Formula; Symmetry; Theory; Remark; Result
hexagonal tantalum zirconium carbide TaZrC2; P-6m2; SevenNet-l3i5 (machine-learned potential); -; "cell volume V 50.85 Å³; number of formula units Z 1"
Ba2Sr2P2O; I4/mmm; AM05; -; "volume of the conventional unit cell 390.5 Å³; number of atoms in the cell 14; volume per atom 27.89 Å³"
triclinic PdPtSe2S2; P-1; PBE; doubtful: it relaxed to a cell whose proportions differ from the given one's by over 8%; "unit cell volume 286.4 Å³; number of atoms in the cell 12"
tetragonal YMg2In3 intermetallic; P4/mmm; r2SCAN; -; cell volume (Z = 2) 282.2 Å³
tetragonal neodymium tin antimonide Nd2Sn3Sb5; I4/mmm; r²SCAN+rVV10; -; unit cell volume (Z = 2) 614.0 Å³
CsYIn2I5Br; P1; PBEsol; -; "unit cell volume 454.9 Å³; number of atoms in the cell 10; volume per atom 45.49 Å³"
hexagonal barium gallium silicide Ba3Ga4Si2; P-62m; r2SCAN; -; "volume of the conventional unit cell 247.3 Å³; number of atoms in the cell 9; volume per atom 27.48 Å³"
tetragonal lutetium tin oxide Lu2SnO4; I4/m; r²SCAN+rVV10; -; "unit-cell volume 929.6 Å³; number of formula units Z 8"